Researchers measured Co2SiO4 (Fd-3m, γ (spinel), K' fixed at 4.0, 298 K) and found that its bulk modulus is 219 GPa.